PbGaAlO4 (P4/nbm) by MACE-MPA-0 (machine-learned potential) -> conventional cell volume (Z = 2) 214.0 Å³
Hf3CO2 (Immm) by OFR2 -> unit cell volume 141.7 Å³, number of formula units Z 2
Hf3TaS2Te5Se (Pm) by r2SCAN+D3(BJ) -> unit cell volume 327.9 Å³, number of atoms in the cell 12
RbNdSe2 (R-3m) by r2SCAN+rVV10 -> cell volume (hexagonal axes) 388.1 Å³, number of formula units Z 3
MgSiN2 (P-6m2) by DFT-LDA -> cell volume V 50.06 Å³, number of formula units Z 1, volume per atom 12.52 Å³
mercuric oxide (HgO) (P3_121) by revPBE -> volume of the unit cell (Z = 3) 99.62 Å³
La6Cu2SiGeSe14 (P3) by PET-MAD-S 1.6 (machine-learned potential) -> unit cell volume 619.0 Å³, number of atoms in the cell 24, volume per atom 25.79 Å³
ordered CaTe0.5S0.5 (P4/mmm) by PET-OMAD-S (machine-learned potential) -> unit cell volume (4 atoms) 107.9 Å³
hcp Cd (P63/mmc) by DFT-LDA -> cell volume (2 atoms) 39.00 Å³
L12 AlCu3 (Pm-3m) by DFT (PBEsol) -> volume of the conventional unit cell (4 atoms) 48.06 Å³, volume per atom 12.02 Å³
Hf2Fe2IrRhAl2 (P-4m2) by PET-OMat-S (machine-learned potential) -> unit cell volume 117.0 Å³, number of formula units Z 1
BaSrOsRhO6 (R3) by OFR2 -> unit cell volume (hexagonal axes) 379.0 Å³, number of formula units Z 3, volume per atom 12.63 Å³